Simulation summary

Task: estimate the r²SCAN result for Mg8Ir2In (C2/m, monoclinic).
Answer: DOS at the Fermi level (SOC included) 0.32 per eV per atom